r2SCAN run on AgAlSiSe4 in #82 finished: powder d = 16.5 pm/V, largest d with pump and harmonic polarised alike = 22.5 pm/V, Miller ratio = 0.107 pm/V
r2SCAN run on SnB4S7 in Pmn21 finished: powder d = 9.48 pm/V, largest d with pump and harmonic polarised alike = 13.3 pm/V, Miller ratio = 0.042 pm/V